Fe2P-type barium chloride by HSE06 hybrid DFT → computed least direct gap 5.84 eV